Cs$_3$LaY$_2$S$_6$ [Cm], on the lattice of Cs3LaSc2S6 | r2SCAN | calculated smallest direct gap 2.933 eV
Zn4Cd6SeSTe8 [P1], +1% biaxial strain in the (001) plane | sX-LDA | calculated smallest direct gap 1.315 eV
KB3S5 [P1], -2.4% uniaxial strain along [010] | HSE06 | calculated smallest direct gap 3.546 eV | strain energy per atom 5.283 meV per atom | uniaxial stress (tension positive) -3.351 GPa
foordite SnNb$_2$O$_6$, -3% biaxial strain in the (001) plane | optB86b-vdW | calculated smallest direct gap 1.733 eV
NbOBrI$_2$ [C2/m], at 2 GPa | MS2 | calculated smallest direct gap 0.929 eV
chalcopyrite CuInS$_2$ [I$\bar{4}$2d], +1.5% biaxial strain in the (001) plane | HSEsol | calculated smallest direct gap 1.050 eV [lab value: unstrained CuInS2 (chalcopyrite, I-42d): band gap 1.55 eV]
ilmenite-type CaPbO3 [R-3] | PBE0 | calculated smallest direct gap 3.908 eV | modulus of rigidity (Hill average) 50.56 GPa | aggregate Young's modulus Y (VRH) 133.1 GPa | single-crystal elastic constant C11 218.3 GPa | single-crystal elastic constant C12 115.6 GPa | single-crystal elastic constant C13 73.12 GPa
Sc2SeTe2 [R-3m], +0.75% shear strain between [1-100] and [11-20] | HSE06 | calculated smallest direct gap 1.728 eV